Calculated properties

Y2CoZn2 (C2/m) was studied in r2SCAN, where its N(EF) equals 0.63 per eV per atom.